Calculated properties

Formula & Space group & System & experiment & Theory & Remark & Result \\
\hline
Hf4TiC5 & I4/m & - & - & DFT (r2SCAN) & - & density 11.31 g/cm³; energy above competing phases 34 meV/atom; cohesive energy 7.85 eV/atom; states at Fermi level 0.12 per eV per atom \\
La2C2Te & C2/c & - & - & DFT (r2SCAN) & - & plasma frequency 1.11 eV; rms Fermi velocity 2.76 ×10⁵ m/s; resistivity times mean free path 123 ×10⁻¹⁶ Ω m²; lowest plasma frequency 0.45 eV; highest plasma frequency 1.51 eV; resistivity times mean free path along best axis 73.2 ×10⁻¹⁶ Ω m² \\
ZrPdCuIn & F-43m & - & - & DFT (r2SCAN) & - & mean interband ε2 from 800 to 2500 nm 27 \\
TaV2O6 & P42/mnm & - & - & DFT (r2SCAN) & - & calculated band gap with spin-orbit coupling 0.00 eV \\
FePb2 & Fmmm & - & - & hybrid DFT (HSE06) & - & density of states within about 0.4 eV of the Fermi level 0.487 states/eV per atom; largest spin moment on one atom 3.170 μB \\
MoWSi2Ge2 & Cmmm & - & - & optPBE-vdW & - & density of states within about 0.4 eV of the Fermi level 0.188 states/eV per atom \\
Ti5Si3/AlP(001) interface & - & - & - & DFT (r2SCAN) & - & interface energy 0.769 J/m² \\
V2AlC(0001) [P6_3/mmc]/GeSe(100) [Pnma] interface & - & - & - & r²SCAN+rVV10 with HSE06 band edges & this method failed a lab check: a barrier's change between two metals on one substrate & electron barrier 0.0595 eV; hole barrier 1.27 eV \\
HfFePd6 & P4/mmm & - & - & DFT (r2SCAN) & - & elastic constant (C11) 256 GPa; elastic constant (C12) 155 GPa; elastic constant (C13) 156 GPa; elastic constant (C33) 253 GPa; elastic constant (C44) 108 GPa; elastic constant (C66) 105 GPa \\
monazite-type CaSeO4 & - & - & CaSeO4 (tetragonal, I41/a): density = 3.93 g/cm³ & DFT (r2SCAN) & - & energy above hull 8 meV/atom; cohesive energy 4.47 eV/atom; density 3.87 g/cm³ \\
BaCuPuSe3 & Cmcm & - & - & hybrid DFT (HSE06) & - & calculated band gap 1.29 eV \\
In3Al2As2Sb3 & Cm & biaxial ε_∥ = -1%, (001) plane & - & hybrid DFT (HSE06) & - & calculated smallest direct gap 0.835 eV; energy relative to the unstrained cell 1.802 meV/atom; mean in-plane stress, positive in tension -0.972 GPa \\